Calculated properties

At the DFT-r2SCAN level, a neutral vacant lanthanum site (VLa) in LaRhC2 (space group P41) (32-atom simulation cell) shows an avg. 1NN radial relaxation around the defect (+ outward, − inward) of 0.015 Å and a displacement d_max of the most displaced host atom of 0.223 Å.
At the r²SCAN with hybrid band edges level, a-Ga0.8Ti0.2O1.16N0.29/SiGe3 (remark: a learned potential made the glass; this method failed its lab check) shows a band offset CBM(insulator) − CBM(semiconductor) of 0.581 eV and a band offset VBM(semiconductor) − VBM(insulator) of 2.89 eV.
At the DFT-r2SCAN level, Na2Sr3PuO6 (space group C2/m) shows an energy above the ground-state hull of 27 meV per atom, a cohesive energy of 5.08 eV/atom, a density ρ of 5.79 g/cm^3 and a heat of formation with spin-orbit effects included of -2.773 eV/atom.
At the DFT-r2SCAN level, MgS2 (space group Pnnm) shows a volume per atom of 19.4 Å3/atom.
At the r²SCAN with HSE06 band edges level, O on F's site in YOF (space group P21/c) shows an emission FWHM at 300 K for electron capture in charge state 0 of 0.71 eV.
According to DFT-r2SCAN, Mg2Zn4S2Te3Se (space group C2) has an enthalpy of formation of -0.91 eV/atom.
At the vdW-DF2 level, TiCoNiCu (space group Pmmm) shows an average DOS within approximately ±0.4 eV of the Fermi level of 0.444 states/eV per atom.
At the MACE-MPA-0 (machine-learned potential) level, CaZn2O3 (space group I-4m2) (remark: without LO-TO splitting) shows a maximum zone-center phonon frequency (no LO-TO splitting) of 469 cm⁻¹.
According to r²SCAN+rVV10, SbOSe (space group C2) has an enthalpy of formation of -0.79 eV/atom.
At the diffusion Monte Carlo on cohesion (with LDA's fixed nodes) level, NaSbP2S6 (space group P21) shows an atomisation energy per atom calculated with diffusion QMC of 3.32 eV/atom.
According to r²SCAN+rVV10, ordered CeOI0.75Cl0.25 (space group P4mm) has an enthalpy of formation of -3.09 eV/atom.
At the DFT-r2SCAN level, Y3Mg3IrPt2 (space group P-62m) shows an absorption cross section per particle volume (C_abs/V) for a small sphere immersed in water, 400 to 700 nm of 20 μm²/μm³ and an absorption cross section per particle volume (C_abs/V) for a small sphere immersed in water, 700 to 1350 nm of 5.6 μm²/μm³.
At the DFT-HSE06 level, SrPb2Br6·5H2O (space group C2/c) shows a calculated lowest direct bandgap of 4.59 eV, a calculated band gap including spin-orbit coupling of 3.74 eV and a calculated min. direct gap (incl. SOC) of 3.83 eV.
At the DFT-r2SCAN level, CsPt(SO4)2 (space group P-1) (calculated at 300 K) shows a lattice heat conductivity of 1.3 W/(m·K), a lattice thermal conductivity κ_l in the absence of isotopic disorder of 1.3 W/(m·K), a lattice thermal conductivity at a grain size of 100 nm of 1.2 W/(m·K), a thermal diffusivity due to phonons of 0.75 mm²/s and an isochoric heat capacity Cv of 1.75 MJ/(m³ K).
At the MACE-MPA-0 (machine-learned potential) level, MgZn2O3 (space group Immm) shows an enthalpy of formation of -1.64 eV/atom.
According to DFT-r2SCAN, Sc2WFe3 (space group P63/mmc) (remark: metallic, and in good metals electrons carry most of the heat) has a Pugh ratio (K/G) of 2.45, a longitudinal elastic wave velocity (v_l) of 4.87 km/s, a transverse sound velocity of 2.51 km/s, an average acoustic velocity of 2.81 km/s, a θ_D of 336 K and a κ_min of 0.89 W/(m·K).
At the DFT-r2SCAN level, Sc3Pt2Ga3 (space group P-62m) shows an unscreened Drude ħω_p of 4.33 eV, a lowest of the three principal unscreened plasma energies of 2.98 eV, a first (lowest) plasmon energy of 13.41 eV, a localized surface plasmon resonance quality factor −ε_1/ε_2 at 633 nm of 0.49, a solar energy absorption of an opaque layer of 35 % and a VLT (10 nm film) of 26 %.
According to DFT-PBEsol, TiTaNb2 (space group F-43m) (remark: without LO-TO splitting) has a maximum zone-center phonon frequency (no LO-TO splitting) of 213 cm⁻¹.
According to r²SCAN and r²SCAN+rVV10, Mg(NO3)2·2H2O (space group P21/c) has an ion-clamped dielectric constant of 2.36, a phonon contribution to the static permittivity of 2.50, a real part of the refractive index of 1.53, a Δn of 0.163, a below-bandgap Fresnel reflectance of 0.045 and an electronic polarisability of 10.5 Å³ per formula unit.
At the r²SCAN+rVV10 shifted to the HSE06 gap level, K4HBrCl2 (space group P2/m) shows an optical absorption edge at 1 μm⁻¹ (direct transitions only) of 5.10 eV, a calculated absorption threshold measured from the band-gap energy of 0.19 eV, an optical absorption edge at 10 μm⁻¹ (direct transitions only) of 5.26 eV, a direct absorption coefficient at 589 nm of 0.00 per μm and a theoretical maximum power conversion efficiency of a 0.5 μm thick solar cell from direct absorption of 0.0 %.
According to r²SCAN+rVV10, CaEuTe2 (space group R-3m) has a size of the Eu NMR quadrupolar coupling C_Q of 8.56 MHz, a highest ν_NQR(Eu) of 2.57 MHz, a zz component of the Te electric-field-gradient tensor in its principal axis system of -0.20 ×10²¹ V/m² and a Te quadrupolar asymmetry parameter η_Q of 0.00.
According to DFT-r2SCAN, Ti2Ir2Au (space group P4/mbm) has an unscreened Drude ħω_p of 4.01 eV, a lowest of the three principal unscreened plasma energies of 3.72 eV, a first (lowest) plasmon energy of 12.46 eV, a solar energy absorption of an opaque layer of 43 %, a VLT (10 nm film) of 16 % and a width of the photon-energy range with hyperbolic dispersion of 0.00 eV.
According to DFT-r2SCAN, VRh5Zn4 (space group P4/mmm) has an ε_1 at 633 nm of -1.6 and an imaginary relative permittivity (2nk) at 633 nm of 21.
According to DFT-r2SCAN, Sc8CuC4 (space group I4/m) (remark: metallic, and in good metals electrons carry most of the heat) has a Pugh ratio (K/G) of 2.09, a longitudinal elastic wave velocity (v_l) of 6.43 km/s, a transverse sound velocity of 3.47 km/s, an average acoustic velocity of 3.88 km/s, a θ_D of 450 K and a κ_min of 1.1 W/(m·K).